First-principles data

Formula; Symmetry; Theory; CBM effective mass [mₑ]
SnGe3Si6; I-4m2; TPSS; 0.27